First-principles data

Compound; Space group; Method; Result
In4P3Sb; P3m1; HSE06; volume of the conventional unit cell (8 atoms) 222.4 Å³
NiTi2Te5 (nickel titanium telluride); P-3m1; r²SCAN+rVV10; unit cell volume (Z = 2) 395.0 Å³
intermetallic Ta11Pd20Hg8; Immm; r²SCAN+rVV10; cell volume (Z = 2) 1338 Å³
scandium orthophosphate; C2221; r2SCAN; conventional cell volume (Z = 4) 517.7 Å³
PtTe (platinum telluride); P63/mmc; PBEsol; "conventional cell volume 85.61 Å³; number of atoms in the cell 4"
Ir7Ga; Fm-3m; r2SCAN; "cell volume V 453.8 Å³; number of atoms in the cell 32"
PtS2; Fd-3m; r2SCAN; "unit cell volume 999.4 Å³; number of atoms in the cell 48"
intermetallic NbCu; P4/mmm; PBE; volume of the unit cell (2 atoms) 30.13 Å³
AgHg2InSe4; Fmm2; PBEsol; "volume of the conventional unit cell 901.2 Å³; number of atoms in the cell 32"
potassium peroxide; Cmce; revPBE; "unit cell volume 334.9 Å³; number of formula units Z 4; volume per atom 20.93 Å³"
SbOF3; P-1; rev-vdW-DF2; "cell volume 138.8 Å³; number of atoms in the cell 10"
intermetallic CeCuPb; P63/mmc; HSE06; "unit cell volume 151.6 Å³; number of formula units Z 2"
intermetallic Y2Al3Sn; Pmm2; r2SCAN; "unit cell volume 137.8 Å³; number of formula units Z 1; volume per atom 22.96 Å³"
intermetallic VOs2Al; Fm-3m; LDA; "unit cell volume 211.2 Å³; number of atoms in the cell 16; volume per atom 13.20 Å³"
YHBrI; P63mc; r²SCAN+rVV10; "unit cell volume 194.4 Å³; number of atoms in the cell 8"
Sc2Pd2Zn; C2/m; r2SCAN; unit cell volume (Z = 2) 179.7 Å³
intermetallic Ba3Pd3Al; Cmcm; r2SCAN; cell volume (Z = 4) 793.5 Å³
ThPTe; P4/nmm; PBEsol; "conventional cell volume 152.0 Å³; number of atoms in the cell 6"
GeAsSe; Pnna; LDA; unit-cell volume (Z = 8) 573.6 Å³
intermetallic TaPt2Al3; P4/mmm; r2SCAN; volume of the conventional unit cell (Z = 1) 90.52 Å³
Ba3Mg2Cu2As4 (barium magnesium copper arsenide); P-3m1; PBEsol; "cell volume V 276.5 Å³; number of formula units Z 1"
SOBr2; P21/m; PBEsol+D3(BJ); unit cell volume (8 atoms) 188.1 Å³
gamma2-CoZn13; -; LDA; "unit cell volume (Z = 2) 356.1 Å³; volume per atom 12.72 Å³"
K2Zn(SO3)2; R-3m; r2SCAN; "conventional cell volume (hexagonal axes, 33 atoms) 645.5 Å³; volume per atom 19.56 Å³"